Calculated properties

Ge3SeTe2 (space group Immm); hybrid DFT (HSE06); computed direct band gap 0.420 eV